{"formula": "RhPt2Ge3", "sg": "R-3c", "xc": "r²SCAN", "average Bader charge of Rh [e]": -0.39, "average Bader charge of Pt [e]": -0.68, "average Bader charge of Ge [e]": 0.58}
{"formula": "Ba3Mg4In2", "sg": "C2/m", "xc": "r²SCAN", "average Bader charge of Ba [e]": 1.08, "average Bader charge of In [e]": -2.18}
{"formula": "Hf2MnGa", "sg": "P4/mmm", "xc": "r²SCAN", "average Bader charge of Hf [e]": 1.15, "average Bader charge of Mn [e]": -1.13, "average Bader charge of Ga [e]": -1.17}
{"formula": "CaCu2Si2", "sg": "P4/nmm", "xc": "r²SCAN", "average Bader charge of Ca [e]": 1.38, "average Bader charge of Cu [e]": -0.45, "average Bader charge of Si [e]": -0.24}
{"formula": "CoSeI", "sg": "Pmmn", "xc": "r2SCAN+rVV10", "average Bader charge of Co [e]": 0.57, "average Bader charge of Se [e]": -0.33, "average Bader charge of I [e]": -0.24}
{"formula": "ZrBeSi", "sg": "P63/mmc", "xc": "r²SCAN", "average Bader charge of Zr [e]": 1.50, "average Bader charge of Be [e]": 1.23, "average Bader charge of Si [e]": -2.72}
{"formula": "Ca4Ir2Zn3", "sg": "C2/m", "xc": "r²SCAN", "average Bader charge of Ca [e]": 1.24, "average Bader charge of Ir [e]": -1.83, "average Bader charge of Zn [e]": -0.43}
{"formula": "CaBi2Cu2O4Te2", "sg": "I4/mmm", "xc": "r2SCAN+rVV10", "average Bader charge of Ca [e]": 1.62, "average Bader charge of Bi [e]": 1.78, "average Bader charge of Cu [e]": 0.20, "average Bader charge of O [e]": -1.25, "average Bader charge of Te [e]": -0.29}
{"formula": "C9H14N3O10S3Tb", "sg": "P-1", "xc": "r2SCAN+rVV10", "average Bader charge of N [e]": -1.27, "average Bader charge of H [e]": 0.41, "average Bader charge of Tb [e]": 2.32, "average Bader charge of C [e]": 0.87, "average Bader charge of O [e]": -1.27, "average Bader charge of S [e]": 0.21}
{"formula": "Sc3RuGa2AlGe2", "sg": "Amm2", "xc": "r²SCAN", "average Bader charge of Sc [e]": 1.54, "average Bader charge of Ru [e]": -2.24, "average Bader charge of Ga [e]": -0.14, "average Bader charge of Al [e]": 1.53, "average Bader charge of Ge [e]": -1.82}
{"formula": "LaRhCuSn2", "sg": "P4/nmm", "xc": "r²SCAN", "average Bader charge of La [e]": 1.58, "average Bader charge of Rh [e]": -1.16, "average Bader charge of Cu [e]": -0.37, "average Bader charge of Sn [e]": -0.02}
{"formula": "MnFe3", "sg": "P6_3/mmc", "xc": "r²SCAN", "average Bader charge of Mn [e]": 0.45, "average Bader charge of Fe [e]": -0.15}
{"formula": "Y3SbSe6", "sg": "Cmc2_1", "xc": "r2SCAN+rVV10", "average Bader charge of Y [e]": 1.97, "average Bader charge of Sb [e]": 1.00, "average Bader charge of Se [e]": -1.15}
{"formula": "K3PdF6", "sg": "P2_1/c", "xc": "r²SCAN", "average Bader charge of K [e]": 0.90, "average Bader charge of Pd [e]": 1.60, "average Bader charge of F [e]": -0.72}
{"formula": "SrRhF6", "sg": "Fm-3m", "xc": "r²SCAN", "average Bader charge of Rh [e]": 2.09, "average Bader charge of F [e]": -0.64}
{"formula": "Y2Au2Zn3", "sg": "C2/m", "xc": "r²SCAN", "average Bader charge of Y [e]": 1.72, "average Bader charge of Au [e]": -1.52, "average Bader charge of Zn [e]": -0.13}
{"formula": "Ti2Co2Pt", "sg": "P4/mbm", "xc": "r²SCAN", "average Bader charge of Ti [e]": 1.43, "average Bader charge of Co [e]": -0.80, "average Bader charge of Pt [e]": -1.26}
{"formula": "C10H12O14Y2", "sg": "P-1", "xc": "r2SCAN+rVV10", "average Bader charge of Y [e]": 2.36, "average Bader charge of H [e]": 0.26, "average Bader charge of C [e]": 1.03, "average Bader charge of O [e]": -1.29}
{"formula": "CsRh2As2", "sg": "I4/mmm", "xc": "r²SCAN", "average Bader charge of Cs [e]": 0.74, "average Bader charge of Rh [e]": -0.19, "average Bader charge of As [e]": -0.18}
{"formula": "CaHf2Ni9", "sg": "R-3m", "xc": "r²SCAN", "average Bader charge of Ca [e]": 1.32, "average Bader charge of Hf [e]": 1.55, "average Bader charge of Ni [e]": -0.49}
{"formula": "Hf4Fe2Bi5", "sg": "P2/m", "xc": "r2SCAN+rVV10", "average Bader charge of Hf [e]": 1.35, "average Bader charge of Fe [e]": -1.16, "average Bader charge of Bi [e]": -0.61}
{"formula": "V2MnIr", "sg": "F-43m", "xc": "r²SCAN", "average Bader charge of V [e]": 0.85, "average Bader charge of Mn [e]": 0.40, "average Bader charge of Ir [e]": -2.09}
{"formula": "Nb3CrMn2", "sg": "P4/mmm", "xc": "r²SCAN", "average Bader charge of Nb [e]": 0.60, "average Bader charge of Cr [e]": -0.34, "average Bader charge of Mn [e]": -0.74}
{"formula": "Ca3PdAl3Si2", "sg": "P-62m", "xc": "r²SCAN", "average Bader charge of Ca [e]": 1.33, "average Bader charge of Pd [e]": -2.45, "average Bader charge of Al [e]": 0.93, "average Bader charge of Si [e]": -2.16}
{"formula": "La2Pt2Te", "sg": "I4/mmm", "xc": "r2SCAN+rVV10", "average Bader charge of La [e]": 1.53, "average Bader charge of Pt [e]": -0.87, "average Bader charge of Te [e]": -1.31}
{"formula": "MgIn6Sn", "sg": "P4/mmm", "xc": "r²SCAN", "average Bader charge of Mg [e]": 1.40, "average Bader charge of In [e]": -0.21, "average Bader charge of Sn [e]": -0.12}
{"formula": "Zr2GeAs", "sg": "R-3m", "xc": "r²SCAN", "average Bader charge of Zr [e]": 1.64, "average Bader charge of Ge [e]": -1.66, "average Bader charge of As [e]": -1.61}
{"formula": "SrLa2GaN", "sg": "P4/mmm", "xc": "r2SCAN+rVV10", "average Bader charge of Sr [e]": 1.27, "average Bader charge of La [e]": 1.33, "average Bader charge of Ga [e]": -2.05, "average Bader charge of N [e]": -1.87}
{"formula": "YRu6P4", "sg": "P-6m2", "xc": "r²SCAN", "average Bader charge of Y [e]": 1.77, "average Bader charge of Ru [e]": -0.03, "average Bader charge of P [e]": -0.39}
{"formula": "TlMnH2Cl8", "sg": "C2/m", "xc": "r2SCAN+U+rVV10", "average Bader charge of Tl [e]": 1.39, "average Bader charge of Mn [e]": 1.61, "average Bader charge of H [e]": 0.41, "average Bader charge of Cl [e]": -0.48}
{"formula": "SrCaRhP", "sg": "Amm2", "xc": "r²SCAN", "average Bader charge of Sr [e]": 1.29, "average Bader charge of Ca [e]": 1.36, "average Bader charge of Rh [e]": -1.24, "average Bader charge of P [e]": -1.41}
{"formula": "Pd3Au2Ga", "sg": "Cmmm", "xc": "r²SCAN", "average Bader charge of Pd [e]": -0.13, "average Bader charge of Au [e]": -0.17, "average Bader charge of Ga [e]": 0.73}